First-principles data

Pt$_{3}$In$_{2}$ in P6$_{3}$/mmc, no. 194 by DFT-r2SCAN → mean Bader atomic volume of platinum 19.7 Å³, mean Bader atomic volume of indium 17.5 Å³
Na$_{3}$La$_{2}$SmS$_{6}$ in C2/m, no. 12 by r2SCAN+rVV10 → mean Bader atomic volume of sodium 9.5 Å³, mean Bader atomic volume of lanthanum 20.9 Å³, mean Bader atomic volume of samarium 17.8 Å³, mean Bader atomic volume of sulfur 34.3 Å³